DFT results

- CuNi₁₂Pt₃ (space group P4/mmm, tetragonal): r2SCAN meta-GGA size of the spin moment per platinum atom with spin-orbit interaction included 0.38 Bohr magnetons, net spin magnetic moment including spin–orbit interaction 10.67 μB per formula unit
- crystalline Ta₃Ru–a-HfO₂ interface, with 4.5 interfacial O atoms per nm²: r2SCAN with HSE06 band edges (remark: a learned potential made the glass; doubtful) p-type Schottky barrier height 3.807 eV